Simulation summary

According to DFT (r2SCAN), B4CdNi6Zn (space group C2/m, No. 12) has a conventional cell volume of 463.7 Å³ and a number of atoms in the cell of 48.
At the vdW-DF-cx level, B2 ScAg (space group Pm-3m) shows a conventional cell volume (2 atoms) of 38.82 Å³.
According to r2SCAN+SOC, C4HfVW2 (space group P4/mmm, No. 123) has a conventional cell volume (Z = 1) of 83.97 Å³.
According to DFT-PBEsol, Mo5N8W3 (space group P-6m2, No. 187) has a conventional cell volume of 158.4 Å³ and a number of formula units Z of 1.
At the r2SCAN+D3(BJ) level, O6Si2Sn (space group C2, No. 5) shows a conventional cell volume of 246.0 Å³ and a number of atoms in the cell of 18.
According to DFT (LDA), CuLaLu2 (space group P4mm, No. 99) has a conventional cell volume (Z = 1) of 95.84 Å³.
According to r2SCAN+U, CsF3Ni (space group Pm-3m, No. 221) has a conventional cell volume of 73.60 Å³ and a number of formula units Z of 1.
According to hybrid DFT (HSE06), HfMgO6Sc2 (space group R-3, No. 148) has a conventional cell volume (hexagonal axes) of 362.4 Å³ and a number of formula units Z of 3.